cadmium germanium nitride (CdGeN2) (No. 122) by r2SCAN meta-GGA => rms displacement along one axis at 298 K (Cd) 0.079 Å, rms displacement along one axis at 298 K (Ge) 0.058 Å, rms displacement along one axis at 298 K (N) 0.071 Å
Ga2 La1 Mg1 Zn1 (No. 119) by r2SCAN meta-GGA => shear modulus 50.2 GPa, Young's modulus 121 GPa, Poisson ratio 0.20, density 5.81 g/cm³, hydrostatic bulk modulus 67.6 GPa, universal anisotropy index 0.19
B-terminated HfB2(0001)–Tl(0001) interface by r2SCAN+rVV10 => work of separation 1.99 J/m², work of adhesion (at most twice the metal's surface energy) 0.94 J/m², contact angle 0 degrees, spacing 2.40 Å
Pt2Ge(10-10) (P-62m)/BaAgP(10-10) (P6_3/mmc) interface by r2SCAN+rVV10 (remark: this method failed a lab check: work of separation) => work of separation 1.93 J/m²
N5 Sc4 Ti1(101) slab (No. 12) by r2SCAN meta-GGA => work function 2.5 eV
Ba1 Ca2 O7 Ru2(100) slab (No. 36) by r2SCAN+rVV10 => work function 2.9 eV
a-Ta21.3Si7.2Al1.5O70 by r2SCAN+rVV10 (remark: a learned potential made the glass) => harmonic heat capacity (500 K) 0.408 J/(g K), harmonic heat capacity (600 K) 0.426 J/(g K)
a-Si29.5Ca10.9O38.7N20.8 by r2SCAN with HSE06's shift (remark: a learned potential made the glass) => calculated Tauc gap 5.357 eV, refractive index at 633 nm 1.742
Cs2 S5 Th2 (No. 64) by HSE06 hybrid DFT => calculated least direct gap 1.98 eV, calculated band gap with spin-orbit coupling 1.81 eV, calculated least direct gap with spin-orbit coupling 1.83 eV
Br4 Li1 Mn1 (No. 10) by HSE06 hybrid DFT => sizes of the largest moments within atomic spheres (Mn) 4.00 μB
Ge1 Mg1 O6 W1 (No. 163) by r2SCAN meta-GGA => bulk over shear modulus 1.94, longitudinal sound speed 6.05 km/s, transverse sound speed 3.35 km/s, mean sound speed 3.73 km/s, Debye temperature 503 K, minimum lattice thermal conductivity 1.5 W/(m K)
a-La15.8Zr15Sr7.7O61.5 by r2SCAN+rVV10 (remark: a learned potential made the glass) => density 5.545 g/cm³, Young's modulus 86.7 GPa, mean coordination of the cations 6.31, mean bond length 2.353 Å, formation energy -3.61 eV/atom